First-principles data

At the PBE level, hexagonal HfN₂Nb (space group P-6m2) shows a unit-cell volume of 45.15 Å³ and a number of formula units Z of 1.
At the LDA level, Mg2Pb4TeSSe4 (space group C2/m) shows a cell volume of 607.8 Å³ and a number of formula units Z of 2.